Calculated properties

Ca₂CoAgN (P4/mmm) by r²SCAN → unscreened plasma energy of free electrons 3.44 eV, least unscreened plasma energy over polarisations 3.27 eV, lowest plasmon 8.45 eV, sunlight absorbed by an opaque piece 51 %, daylight through a 10 nm film 39 %, width of hyperbolic range 0.00 eV
Nb₅Si (Cmmm) by r²SCAN → unscreened plasma energy of free electrons 3.72 eV, least unscreened plasma energy over polarisations 3.40 eV, lowest plasmon 20.87 eV, plasmonic quality −ε1/ε2 at 633 nm 0.25, sunlight absorbed by an opaque piece 36 %, daylight through a 10 nm film 18 %
Y₂RuZn₃ (R3̄m) by r²SCAN → unscreened plasma energy of free electrons 4.58 eV, least unscreened plasma energy over polarisations 3.91 eV, lowest plasmon 14.35 eV, plasmonic quality −ε1/ε2 at 633 nm 0.09, sunlight absorbed by an opaque piece 39 %, daylight through a 10 nm film 24 %
Ni₂BiS (I4̄2d) by r²SCAN → unscreened plasma energy of free electrons 2.92 eV, least unscreened plasma energy over polarisations 2.76 eV, lowest plasmon 18.51 eV, plasmonic quality −ε1/ε2 at 633 nm 0.17, sunlight absorbed by an opaque piece 41 %, daylight through a 10 nm film 24 %